DFT results

SrPbFe2O5 (P4/mmm); r²SCAN; volume of the unit cell (Z = 1): 118.4 Å³; volume per atom: 13.15 Å³
La6Sb3AsS2 (#12); r2SCAN+rVV10; volume of the unit cell: 734.4 Å³; number of atoms in the cell: 24
BaPbHgO2Br2 (Cm); r2SCAN+rVV10; volume of the unit cell: 343.3 Å³; number of atoms in the cell: 14
HfMoTc2 (Fm-3m); r2SCAN+rVV10; volume of the unit cell: 253.1 Å³; number of formula units Z: 4